We ran WC on D022 NbAl3 (I4/mmm) and found that its density of electronic states g(E) within roughly 0.4 eV on either side of the Fermi level is 0.154 states/eV per atom. We ran DFT (PBEsol) on W (Im-3m) and found that its density of electronic states g(E) within roughly 0.4 eV on either side of the Fermi level is 0.469 states/eV per atom, its G_Hill is 158.2 GPa, its polycrystalline Young's modulus (Hill) is 408.9 GPa, its c11 is 551.4 GPa, its c12 is 216.8 GPa and its c44 is 152.3 GPa. When it is measured, the shear modulus is 160 GPa (298 K, annealed), the Young's modulus is 410 GPa (wire), the C11 is 523 GPa (single crystal, 293 K), the C12 is 198 GPa (bcc, single crystal, 298 K) and the C44 is 161 GPa (single crystal, 293 K). We ran DFT (PBEsol) on Pb substituting for Ti (PbTi) in Sr2TiNbO6 (strontium titanium niobium oxide) (P4/mmm) (substituted fraction x = 1/4) and found that its density of electronic states g(E) within roughly 0.4 eV on either side of the Fermi level is 0.205 states/eV per atom. We ran DFT (PBEsol) on Al4Sb3N (P-43m) and found that its density of electronic states g(E) within roughly 0.4 eV on either side of the Fermi level is 0.372 states/eV per atom. When a sheet of NbSSe is calculated with DFT (PBEsol) (remark: doubtful), the density of electronic states g(E) within roughly 0.4 eV on either side of the Fermi level is 0.685 states/eV per atom. When intermetallic BeAlNi2 (Fm-3m) is calculated with DFT (PBE), the density of electronic states g(E) within roughly 0.4 eV on either side of the Fermi level is 0.518 states/eV per atom, the G_Hill is 51.52 GPa, the polycrystalline Young's modulus (Hill) is 140.1 GPa, the maximum phonon frequency at Γ (simulation cell) is 383.5 cm^-1 and the isotropic Poisson ratio (VRH) is 0.360. When cubic palladium diselenide is calculated with DFT (PBE), the density of electronic states g(E) within roughly 0.4 eV on either side of the Fermi level is 0.577 states/eV per atom. We ran WC on epsilon-TiH2 (I4/mmm) and found that its density of electronic states g(E) within roughly 0.4 eV on either side of the Fermi level is 0.390 states/eV per atom. When N substituting for C (NC) (site 1 of 2) in Si7C4Ge3 (Imm2) (with 25% nitrogen) is calculated with DFT (PBE), the density of electronic states g(E) within roughly 0.4 eV on either side of the Fermi level is 0.215 states/eV per atom. When VWO5 (vanadium tungsten oxide) (Pm) is calculated with SCAN, the density of electronic states g(E) within roughly 0.4 eV on either side of the Fermi level is 0.220 states/eV per atom, the spin polarization P close to the Fermi level is 79.05 % and the largest on-site spin moment is 0.911 Bohr magnetons. We ran DFT (r2SCAN) on a neutral C-on-Ge antisite (CGe) in GeSi2C2Sn (P3m1) (supercell of 24 atoms) and found that its density of electronic states g(E) within roughly 0.4 eV on either side of the Fermi level is 0.107 states/eV per atom. We ran rev-vdW-DF2 on Sn11Si (Cm) and found that its density of electronic states g(E) within roughly 0.4 eV on either side of the Fermi level is 0.119 states/eV per atom. When W3VS7Se (P3m1) (+2% biaxial strain in the (0001) plane) is calculated with PBE+D3(BJ), the density of electronic states g(E) within roughly 0.4 eV on either side of the Fermi level is 0.172 states/eV per atom, the spin polarization P close to the Fermi level is -26.75 %, the largest on-site spin moment is 0.700 Bohr magnetons, the E_strained − E_unstrained is 11.39 meV atom⁻¹ and the mean biaxial stress (tension positive) is 5.189 GPa. When NiGa (R-3m) is calculated with DFT (LDA), the density of electronic states g(E) within roughly 0.4 eV on either side of the Fermi level is 0.452 states/eV per atom. We ran DFT (PBEsol) on Au substituting for Ni (AuNi) in intermetallic FeCoPdNi (Pmmm) (with 25% gold) and found that its density of electronic states g(E) within roughly 0.4 eV on either side of the Fermi level is 0.807 states/eV per atom, its spin polarization P close to the Fermi level is -60.24 %, its total magnetization of the cell is 21.99 Bohr magnetons and its largest on-site spin moment is 2.911 Bohr magnetons. When ZrTi3C4 (zirconium titanium carbide) (Pm-3m) is calculated with DFT (PBE), the density of electronic states g(E) within roughly 0.4 eV on either side of the Fermi level is 0.167 states/eV per atom and the energy of mixing ΔE_mix (reference states: ZrC and TiC, both in space group Fm-3m) is 70.83 meV atom⁻¹. When a neutral Mg vacancy (5-fold site) in Mg5Hg3 (P63/mcm) (32-atom cell) is calculated with DFT (PBE), the density of electronic states g(E) within roughly 0.4 eV on either side of the Fermi level is 0.358 states/eV per atom. When intermetallic La7Co3 (P63mc) is calculated with DFT (PBE), the density of electronic states g(E) within roughly 0.4 eV on either side of the Fermi level is 1.148 states/eV per atom. When CoOs3Al4 (Im-3m) is calculated with DFT (PBEsol), the density of electronic states g(E) within roughly 0.4 eV on either side of the Fermi level is 0.681 states/eV per atom, the G_Hill is 117.1 GPa, the polycrystalline Young's modulus (Hill) is 301.7 GPa, the maximum phonon frequency at Γ (simulation cell) is 389.1 cm^-1, the energy of mixing ΔE_mix (reference states: OsAl and CoAl, both in space group Pm-3m) is 23.79 meV atom⁻¹ and the isotropic Poisson ratio (VRH) is 0.288. When NiAs2 (Pa-3) (on the lattice of PtAs2) is calculated with DFT (PBEsol), the density of electronic states g(E) within roughly 0.4 eV on either side of the Fermi level is 0.391 states/eV per atom. We ran PBEsol+SOC on ZrScN2 (P4/mmm) (1 + 1 superlattice) and found that its density of electronic states g(E) within roughly 0.4 eV on either side of the Fermi level is 0.216 states/eV per atom. When PtAu (P4/mmm) (1 + 1 superlattice) is calculated with DFT (PBE) (remark: doubtful), the density of electronic states g(E) within roughly 0.4 eV on either side of the Fermi level is 0.823 states/eV per atom. We ran DFT (r2SCAN) on a neutral Au vacancy (VAu) (next to 12 Au) in intermetallic CuAu7 (Fm-3m) (supercell of 32 atoms) and found that its density of electronic states g(E) within roughly 0.4 eV on either side of the Fermi level is 0.268 states/eV per atom. When KNb4O5F (P4/mmm) is calculated with r2SCAN+rVV10, the density of electronic states g(E) within roughly 0.4 eV on either side of the Fermi level is 0.202 states/eV per atom. When Ga substituting for Si (GaSi) (next to 3 Mo, 5 Si, 1 Ta and 1 Ti) in TiTaMo2Si8 (titanium tantalum molybdenum silicide) (C222) (with 6.25% gallium) is calculated with DFT (r2SCAN), the density of electronic states g(E) within roughly 0.4 eV on either side of the Fermi level is 0.337 states/eV per atom. We ran WC on ZrTiGe2 (zirconium titanium germanide) (Pmma) and found that its density of electronic states g(E) within roughly 0.4 eV on either side of the Fermi level is 0.550 states/eV per atom. We ran DFT (PBE) on Sc2AlIn5 (I4/mmm) and found that its density of electronic states g(E) within roughly 0.4 eV on either side of the Fermi level is 0.467 states/eV per atom and its energy of mixing ΔE_mix (reference states: ScAl3 and ScIn3, both in space group Pm-3m) is 37.00 meV atom⁻¹. When a tungsten mononitride(10-10) slab (P63mc) (film thickness 7.5 Å) is calculated with DFT (PBEsol), the density of electronic states g(E) within roughly 0.4 eV on either side of the Fermi level is 0.576 states/eV per atom. When AlB2-type zirconium diboride is calculated with DFT (r2SCAN), the density of electronic states g(E) within roughly 0.4 eV on either side of the Fermi level is 0.089 states/eV per atom. When MgPb3S4 (magnesium lead sulfide) (Pm-3m) is calculated with DFT (PBEsol), the density of electronic states g(E) within roughly 0.4 eV on either side of the Fermi level is 0.033 states/eV per atom, the G_Hill is 34.48 GPa, the polycrystalline Young's modulus (Hill) is 87.28 GPa, the maximum phonon frequency at Γ (simulation cell) is 155.6 cm^-1, the isotropic Poisson ratio (VRH) is 0.266 and the aggregate compressional wave velocity VP is 4.026 km s⁻¹. We ran DFT (PBE) on L10 NiZn (with +3% equibiaxial strain applied parallel to (001)) and found that its density of electronic states g(E) within roughly 0.4 eV on either side of the Fermi level is 0.430 states/eV per atom. We ran DFT (r2SCAN) on SnC2Si5 (Amm2) (remark: doubtful: the average over energy may be far from the value at the Fermi level itself, and can even change the other way) and found that its density of electronic states g(E) within roughly 0.4 eV on either side of the Fermi level is 0.193 states/eV per atom.